Be3CdHg3S7 in No. 160 was studied in PET-OMAD-S (machine-learned potential), where its conventional cell volume (hexagonal axes, Z = 3) equals 839.8 Å³.

CdO in No. 225 was studied in MACE-MPA-0 (machine-learned potential), where its unit-cell volume (8 atoms) equals 108.8 Å³ and its volume per atom equals 13.60 Å³.

Within MACE-MPA-0 (machine-learned potential), Pt2Ni2SiGe3 in No. 6 is found to have a unit-cell volume of 120.1 Å³ and a number of formula units Z of 1.

Within rev-vdW-DF2, Hg3SiF6 in No. 12 is found to have a cell volume of 332.2 Å³ and a number of atoms in the cell of 20.